Calculated properties

crystal	space group	case	theory	remark	result
W3Sb2O12	P-3m1	-	r2SCAN	-	average volume per atom 17.8 Å3/atom
tetragonal iridium monoboride (IrB)	P4/nmm, #129	-	r2SCAN	metallic, and in good metals electrons carry most of the heat	electronic part of the thermal conductivity at 300 K derived from the electrical resistivity via the W–F law 48 W/(m·K); Pugh's ratio B/G 1.83; longitudinal wave velocity 5.59 km/s; S-wave velocity VS 3.14 km/s; average sound speed v_avg 3.50 km/s; Debye temperature 473 K; κ_min 1.4 W/(m·K)
D022 niobium trialuminide	I4/mmm, #139	conduction electrons	HSE06+SOC	-	maximum power factor divided by relaxation time at 300 K 1.3 ×10¹⁰ W/(m K² s); maximum power factor divided by relaxation time at 600 K 3.9 ×10¹⁰ W/(m K² s); maximum power factor divided by relaxation time at 900 K 6.8 ×10¹⁰ W/(m K² s)
tetragonal Sc2HfNbO	P4/mmm, #123	-	r2SCAN	-	modulus of the hafnium nuclear quadrupole coupling e²Qq/h 115 MHz; frequency of the uppermost Hf NQR line 24.6 MHz; Vzz(Nb) 1.43 ×10²¹ V/m²; η of the EFG at Nb 0.00; modulus of the niobium nuclear quadrupole coupling e²Qq/h 11.0 MHz; frequency of the uppermost Nb NQR line 1.84 MHz